Computed values

With r²SCAN, we obtain for rhombohedral Li3OF [R-3m, No. 166] a density of 2.15 g/cm³, a decomposition energy (negative if stable) of 35 meV atom⁻¹ and an atomisation energy per atom of 4.11 eV/atom.

Calculations on Sr3Pb3Fe2O12 [R3] with r2SCAN+U yield a density of 7.29 g/cm³ and a decomposition energy (negative if stable) of 61 meV atom⁻¹.

With r2SCAN+rVV10, we obtain for B8Se12S3I6 [P-6c2] a density of 3.65 g/cm³, a decomposition energy (negative if stable) of 34 meV atom⁻¹ and an atomisation energy per atom of 3.63 eV/atom.

Calculations on ScInSi2O7 [C2] with GGA-PBEsol yield a density of 4.197 g/cm³, an avg. NN distance r_NN of 1.720 Å, a unit-cell parameter a of 6.571 Å, a lattice constant b of 8.582 Å, a unit cell dimension c of 4.717 Å and a conventional unit-cell parameter β of 102.7 °.

Calculations on triclinic Sc2Hf5O13 [P1, No. 1] with r²SCAN yield a density of 8.76 g/cm³, a decomposition energy (negative if stable) of 45 meV atom⁻¹ and an atomisation energy per atom of 7.61 eV/atom.

Calculations on monoclinic BeWCl5 [C2/m, No. 12] with r2SCAN+U+rVV10 yield a density of 3.44 g/cm³ and a decomposition energy (negative if stable) of 55 meV atom⁻¹.

Calculations on Cs3NiF5 [P4/mmm] with r2SCAN+U yield a density of 4.99 g/cm³ and a decomposition energy (negative if stable) of 5 meV atom⁻¹.

Calculations on tetragonal Li2HgBr2 [I4/mmm, No. 139] with r2SCAN+rVV10 yield a density of 5.20 g/cm³ and an atomisation energy per atom of 2.69 eV/atom.

With r2SCAN+U, we obtain for Cs3Co4O8 [Cm] a density of 4.14 g/cm³ and a decomposition energy (negative if stable) of 84 meV atom⁻¹.

Calculations on tetragonal FeGaReO6 [P-42_1m, No. 113] with r2SCAN+rVV10 yield a density of 7.32 g/cm³ and an atomisation energy per atom of 5.49 eV/atom.

Calculations on LiMnN2 [I-42d] with r²SCAN yield a density of 3.50 g/cm³, a decomposition energy (negative if stable) of 140 meV atom⁻¹, an atomisation energy per atom of 4.00 eV/atom and a Fermi-level density of states of 0.24 per eV per atom.

With r2SCAN+rVV10, we obtain for hexagonal HfTiInC [P6_3mc, No. 186] a density of 9.06 g/cm³, a decomposition energy (negative if stable) of 22 meV atom⁻¹, an atomisation energy per atom of 6.30 eV/atom and a Fermi-level density of states of 0.26 per eV per atom.

With r²SCAN, we obtain for CsPt2P2 [I4/mmm] a density of 7.91 g/cm³, an atomisation energy per atom of 4.34 eV/atom and a Fermi-level density of states of 0.40 per eV per atom.

Calculations on cubic KSb2 [Fd-3m, No. 227] with GGA-PBE yield a density of 4.81 g/cm³, a decomposition energy (negative if stable) of 29 meV atom⁻¹, an atomisation energy per atom of 2.36 eV/atom and a Fermi-level density of states of 0.42 per eV per atom.

Calculations on monoclinic K3NiSiO5 [C2/m, No. 12] with r²SCAN yield a density of 2.65 g/cm³, a decomposition energy (negative if stable) of 39 meV atom⁻¹ and an atomisation energy per atom of 4.63 eV/atom.

With r²SCAN, we obtain for MnPtSi [Pnma] (no spin) a density of 12.24 g/cm³, an atomisation energy per atom of 4.74 eV/atom and a Fermi-level density of states of 0.81 per eV per atom.

Calculations on tetragonal TaH (tantalum monohydride) [P4/nmm, No. 129] with GGA-PBEsol yield a density of 15.02 g/cm³ and a Fermi-level density of states of 0.19 per eV per atom. In experiments on TaH (phase not stated), the density is 15.1 g/cm³ (given as specific gravity).

Calculations on monoclinic Au2CrO6 [C2/c, No. 15] with GGA-PBE yield a density of 3.87 g/cm³, a decomposition energy (negative if stable) of 87 meV atom⁻¹ and an atomisation energy per atom of 3.90 eV/atom.

With r2SCAN+rVV10, we obtain for cubic Cu3AuTiSe4 [P-43m, No. 215] a density of 6.69 g/cm³, a decomposition energy (negative if stable) of 91 meV atom⁻¹ and an atomisation energy per atom of 4.00 eV/atom.

With GGA-PBE, we obtain for KAuSe [Cmcm] a density of 5.37 g/cm³, a decomposition energy (negative if stable) of -40 meV atom⁻¹ and an atomisation energy per atom of 2.93 eV/atom.

Calculations on monoclinic NaPdTiCl7 [C2/m, No. 12] with r2SCAN+U yield a density of 2.37 g/cm³ and a decomposition energy (negative if stable) of 48 meV atom⁻¹.

With r²SCAN, we obtain for tetragonal Cs2MgPb [P4/nmm, No. 129] a density of 3.83 g/cm³, an atomisation energy per atom of 1.65 eV/atom and a Fermi-level density of states of 0.77 per eV per atom.

Calculations on monoclinic Ca2MnOsO6 [P2_1/c, No. 14] with r²SCAN yield a density of 6.26 g/cm³, an atomisation energy per atom of 5.59 eV/atom and a Fermi-level density of states of 0.13 per eV per atom.

With GGA-PBE, we obtain for L10 CoNi a density of 8.95 g/cm³, a decomposition energy (negative if stable) of 17 meV atom⁻¹, an atomisation energy per atom of 4.89 eV/atom and a Fermi-level density of states of 1.07 per eV per atom.